We ran r²SCAN+U on rhombohedral CdCr2O7 (space group R-3c) (no spin) and found that its density is 3.03 g/cm³.
We ran r²SCAN+rVV10 on Li2PbGeS4 (space group I-42m) and found that its density is 4.25 g/cm³, its energy above competing phases is -20 meV/atom and its cohesive energy is 3.80 eV/atom. Measurements on Li2PbGeS4 (I-42m) find a density of 4.244 g/cm³ (tetragonal, 173 K, calculated from X-ray cell).
We ran DFT (r2SCAN) on tetragonal Na2ZnSnS4 (space group I-4) and found that its density is 3.03 g/cm³, its energy above competing phases is 28 meV/atom and its cohesive energy is 3.33 eV/atom.
When hexagonal HfIrGa (space group P-62m) is calculated with DFT (PBE), the density is 14.36 g/cm³, the energy above competing phases is -130 meV/atom, the cohesive energy is 6.28 eV/atom and the states at Fermi level is 0.45 per eV per atom.
We ran r²SCAN+rVV10 on rhombohedral SnGeTe2 (space group R3m) and found that its density is 6.28 g/cm³, its energy above competing phases is 28 meV/atom and its cohesive energy is 3.28 eV/atom.
When tetragonal Na2MgHgSb2 (space group P-4m2) is calculated with DFT (r2SCAN), the density is 5.12 g/cm³ and the cohesive energy is 1.99 eV/atom.
When MoPoO4(SO4) (space group P3m1) is calculated with r²SCAN+D4, the density is 5.29 g/cm³.
We ran r²SCAN+rVV10 on orthorhombic KCuF4 (space group Cmc21) and found that its density is 3.66 g/cm³, its energy above competing phases is -2 meV/atom and its cohesive energy is 3.65 eV/atom.
We ran DFT (r2SCAN) on tetragonal Cs3PdH5 (space group P4/mbm) and found that its density is 4.09 g/cm³, its energy above competing phases is 21 meV/atom and its cohesive energy is 2.29 eV/atom.
We ran DFT (r2SCAN) on YCuSe2 (space group P3m1) and found that its density is 5.58 g/cm³, its energy above competing phases is 12 meV/atom and its cohesive energy is 4.69 eV/atom. Measurements on YCuSe2 (trigonal, P-3) find a density of 5.57 g/cm³ (X-ray).
We ran DFT (r2SCAN) on hexagonal InTi6S8 (space group P-6) and found that its density is 4.11 g/cm³, its energy above competing phases is 8 meV/atom, its cohesive energy is 5.15 eV/atom and its states at Fermi level is 0.36 per eV per atom.
We ran DFT (r2SCAN) on cubic Mn6Ni16As7 (space group Fm-3m) and found that its density is 8.33 g/cm³, its energy above competing phases is -2 meV/atom, its cohesive energy is 4.23 eV/atom and its states at Fermi level is 0.42 per eV per atom.
When tetragonal Sc2IrIn8 (space group P4/mmm) is calculated with DFT (r2SCAN), the density is 8.15 g/cm³, the energy above competing phases is -16 meV/atom, the cohesive energy is 3.52 eV/atom and the states at Fermi level is 0.37 per eV per atom.
We ran DFT (PBE) on defect stannite HgIn2Te4 and found that its density is 6.00 g/cm³, its energy above competing phases is 132 meV/atom and its cohesive energy is 2.24 eV/atom. When HgIn2Te4 (defect chalcopyrite, I-4) is measured, the density is 6.3 g/cm³ (structure assignment uncertain).
When tetragonal SrPdF4 (space group I4/mcm) is calculated with DFT (r2SCAN), the density is 4.95 g/cm³, the energy above competing phases is -7 meV/atom and the cohesive energy is 4.41 eV/atom. As measured, SrPdF4 (I4/mcm) has a density of 5 g/cm³ (KBrF4 type, X-ray).
When hexagonal CaRh3B2 (space group P6/mmm) is calculated with DFT (r2SCAN), the density is 7.88 g/cm³, the energy above competing phases is -9 meV/atom, the cohesive energy is 5.80 eV/atom and the states at Fermi level is 0.18 per eV per atom.